formula	symmetry	case	functional	remark	result
BaZr(BO3)2	R-3c, No. 167	p-type transport	HSE06+SOC	-	300 K Seebeck coefficient when doped to 1e+18 carriers per cubic centimeter 646 μV/K; 300 K Seebeck coefficient when doped to 1e+19 carriers per cubic centimeter 448 μV/K; 300 K Seebeck coefficient when doped to 1e+20 carriers per cubic centimeter 254 μV/K; 300 K Seebeck coefficient when doped to 1e+21 carriers per cubic centimeter 88 μV/K
K2Cd(SeO3)2	R-3m, No. 166	p-type transport	HSE06+SOC	The holes are so heavy that they may hop rather than move in bands, which the calculation assumes	300 K Seebeck coefficient when doped to 1e+18 carriers per cubic centimeter 797 μV/K; 300 K Seebeck coefficient when doped to 1e+19 carriers per cubic centimeter 599 μV/K; 300 K Seebeck coefficient when doped to 1e+20 carriers per cubic centimeter 400 μV/K; 300 K Seebeck coefficient when doped to 1e+21 carriers per cubic centimeter 198 μV/K
GaAl3P4	P-43m	electrons	r2SCAN+SOC	-	300 K Seebeck coefficient when doped to 1e+18 carriers per cubic centimeter -520 μV/K; 300 K Seebeck coefficient when doped to 1e+19 carriers per cubic centimeter -323 μV/K; 300 K Seebeck coefficient when doped to 1e+20 carriers per cubic centimeter -139 μV/K; 300 K Seebeck coefficient when doped to 1e+21 carriers per cubic centimeter -38 μV/K
Cu2MgSn3S8	R-3m, No. 166	n-type carriers	r2SCAN+SOC	The undoped crystal's own electrons and holes change the coefficient by 10 μV/K or more up to 10¹⁹ per cm³ at 900 K, and the second set's often at heavier doping and lower temperature too. Those values hang on the gap, and on giving electrons and holes the same relaxation time. r2SCAN usually makes a gap too narrow. HSE06 gives these bands a gap of 1.40 eV	300 K Seebeck coefficient when doped to 1e+18 carriers per cubic centimeter -297 μV/K; 300 K Seebeck coefficient when doped to 1e+19 carriers per cubic centimeter -180 μV/K; 300 K Seebeck coefficient when doped to 1e+20 carriers per cubic centimeter -151 μV/K; 300 K Seebeck coefficient when doped to 1e+21 carriers per cubic centimeter -37 μV/K
ZnSnF4	P-1, No. 2	p-type transport	r2SCAN+SOC	-	300 K Seebeck coefficient when doped to 1e+18 carriers per cubic centimeter 612 μV/K; 300 K Seebeck coefficient when doped to 1e+19 carriers per cubic centimeter 415 μV/K; 300 K Seebeck coefficient when doped to 1e+20 carriers per cubic centimeter 223 μV/K; 300 K Seebeck coefficient when doped to 1e+21 carriers per cubic centimeter 63 μV/K
CuGa5S8	P-42m	holes	HSE06+SOC	-	300 K Seebeck coefficient when doped to 1e+18 carriers per cubic centimeter 677 μV/K; 300 K Seebeck coefficient when doped to 1e+19 carriers per cubic centimeter 479 μV/K; 300 K Seebeck coefficient when doped to 1e+20 carriers per cubic centimeter 282 μV/K; 300 K Seebeck coefficient when doped to 1e+21 carriers per cubic centimeter 99 μV/K
CsS3	P-1	holes	HSE06+SOC	-	300 K Seebeck coefficient when doped to 1e+18 carriers per cubic centimeter 630 μV/K; 300 K Seebeck coefficient when doped to 1e+19 carriers per cubic centimeter 432 μV/K; 300 K Seebeck coefficient when doped to 1e+20 carriers per cubic centimeter 234 μV/K
BaMgP2O7	P21/c, No. 14	n-type carriers	HSE06+SOC	-	300 K Seebeck coefficient when doped to 1e+18 carriers per cubic centimeter -406 μV/K; 300 K Seebeck coefficient when doped to 1e+19 carriers per cubic centimeter -215 μV/K; 300 K Seebeck coefficient when doped to 1e+20 carriers per cubic centimeter -69 μV/K
orthorhombic Al2Mo3O12	-	n-type carriers	HSE	The electrons are so heavy that they may hop rather than move in bands, which the calculation assumes	300 K Seebeck coefficient when doped to 1e+18 carriers per cubic centimeter -737 μV/K; 300 K Seebeck coefficient when doped to 1e+19 carriers per cubic centimeter -539 μV/K; 300 K Seebeck coefficient when doped to 1e+20 carriers per cubic centimeter -341 μV/K; 300 K Seebeck coefficient when doped to 1e+21 carriers per cubic centimeter -150 μV/K
Cd3ZnS4	P-43m, No. 215	n-type carriers	HSE06+SOC	-	300 K Seebeck coefficient when doped to 1e+18 carriers per cubic centimeter -274 μV/K; 300 K Seebeck coefficient when doped to 1e+19 carriers per cubic centimeter -107 μV/K; 300 K Seebeck coefficient when doped to 1e+20 carriers per cubic centimeter -28 μV/K
Ca4BiNTe	Cmcm	holes	HSE06+SOC	-	300 K Seebeck coefficient when doped to 1e+18 carriers per cubic centimeter 320 μV/K; 300 K Seebeck coefficient when doped to 1e+19 carriers per cubic centimeter 147 μV/K; 300 K Seebeck coefficient when doped to 1e+20 carriers per cubic centimeter 64 μV/K
SmCuSn	P63mc, No. 186	n-type carriers	HSE	-	300 K Seebeck coefficient when doped to 1e+18 carriers per cubic centimeter -13 μV/K; 300 K Seebeck coefficient when doped to 1e+19 carriers per cubic centimeter -13 μV/K; 300 K Seebeck coefficient when doped to 1e+20 carriers per cubic centimeter -14 μV/K; 300 K Seebeck coefficient when doped to 1e+21 carriers per cubic centimeter -14 μV/K